Calculated properties

Compound & Space group & Case & Theory & Result \\
\hline
trigonal La$_2$O$_3$ (0001)/AlInP$_2$ (100) [zincblende (110)] heterointerface & - & - & r2SCAN+rVV10 with HSE06 band edges & valence band discontinuity ΔE$_v$ (positive if higher in La$_2$O$_3$) -2.32 eV; conduction band discontinuity ΔE$_c$ (positive if higher in La$_2$O$_3$) 0.77 eV \\
Ag1 Ca1 O6 Se2 & C2/c & - & r²SCAN & stiffness matrix element C$_{46}$ 10.1 GPa \\
Pd6 Sb1 Sn1 & P4/mmm & 119Sn Mössbauer parameters & r²SCAN & chemical isomer shift of tin relative to SnO$_2$ or CaSnO$_3$ 1.69 mm/s; electric quadrupole splitting at the tin nucleus 0.11 mm/s; Sn-site V$_{zz}$ -1.29 ×10²¹ V/m²; (V$_{xx}$ − V$_{yy}$)/V$_{zz}$ at the Sn site 0.00 \\
Al11 N1 O15 & P1 & - & GW (G₀W₀@r2SCAN) & spectral weight of the quasiparticle peak at the VBM 0.82; quasiparticle weight at the conduction band minimum 0.86 \\